Calculated properties

tetragonal Fe₇Ni₃ in P4/mmm, #123 | r²SCAN | volume of the unit cell: 114.9 Å³ | number of atoms in the cell: 10
NbWCSi in P4/mmm | MACE-MPA-0 (machine-learned potential) | cell volume V: 53.73 Å³ | number of atoms in the cell: 4 | volume per atom: 13.43 Å³
MgCu2ZnO4 in Pmm2 | rev-vdW-DF2 | unit cell volume: 88.16 Å³ | number of formula units Z: 1
K3RhGe in P4/nmm | r²SCAN | unit cell volume (10 atoms): 449.4 Å³
monoclinic ordered Mg₀.₇₅Zn₀.₂₅Se₀.₇₅Te₀.₂₅ in Pm, #6 | GGA-PBEsol | cell volume (8 atoms): 214.0 Å³
trigonal Pd₇Ni₂Sn₂Sb in P3̄m1, #164 | r²SCAN | unit cell volume: 186.0 Å³ | number of formula units Z: 1
hexagonal Pt₂Zn₄AlSi in P6̄m2, #187 | GGA-PBEsol | cell volume: 120.4 Å³ | number of formula units Z: 1 | volume per atom: 15.05 Å³
Hf3Zr3As3PN2 in Cm | r²SCAN | volume of the conventional unit cell (24 atoms): 402.2 Å³
rhombohedral Ba₂BiI in R3̄m, #166 | GGA-PBEsol | volume of the unit cell (hexagonal axes): 536.3 Å³ | number of formula units Z: 3 | volume per atom: 44.69 Å³
thenardite (Na₂SO₄) in Fddd, #70 | GGA-PBE | volume of the unit cell (Z = 8): 740.9 Å³
trigonal In₃AlNAs₃ in P3m1, #156 | TM | conventional cell volume: 186.0 Å³ | number of formula units Z: 1 | volume per atom: 23.26 Å³
orthorhombic TmAl in Cmcm, #63 | r2SCAN+rVV10 | unit cell volume: 183.9 Å³ | number of formula units Z: 4
GaBNP in P3m1 | PET-OMAD-S (machine-learned potential) | volume of the conventional unit cell: 46.75 Å³ | number of formula units Z: 1 | volume per atom: 11.69 Å³
cubic FeGaGe in F4̄3m, #216 | r²SCAN | conventional cell volume (Z = 4): 176.5 Å³ | volume per atom: 14.71 Å³
rhombohedral MgAl₂MoTe₂S₄ in R3m, #160 | r2SCAN+rVV10 | volume of the unit cell (hexagonal axes): 667.2 Å³ | number of formula units Z: 3
PrNi2Sn3 in Cmcm | GGA-PBE | unit cell volume (24 atoms): 515.3 Å³
B2 PdAl in Pm-3m | EAM (force field) | unit cell volume: 32.17 Å³ | number of formula units Z: 1
CdGaSbTe in R3m | HSE | unit cell volume (hexagonal axes, Z = 3): 382.9 Å³
orthorhombic Ni₅Al in Cmmm, #65 | HSE (remark: doubtful) | unit cell volume: 134.9 Å³ | number of atoms in the cell: 12
cubic ordered W₀.₅Mo₀.₅ in Fd3̄m, #227 | r²SCAN | unit cell volume (16 atoms): 252.5 Å³
monoclinic CeAs₅ in P2₁/m, #11 | PET-OMat-S (machine-learned potential) | conventional cell volume (Z = 2): 278.4 Å³
fcc Ni | GGA-PBE | unit cell volume (4 atoms): 43.53 Å³
Cu4In3ScO8 in C2/m | MACE-MPA-0+D3(BJ) (machine-learned potential) | volume of the conventional unit cell: 439.2 Å³ | number of formula units Z: 2
hexagonal KMgScH₆ in P6̄m2, #187 | MACE-MPA-0 (machine-learned potential) | cell volume V (9 atoms): 92.21 Å³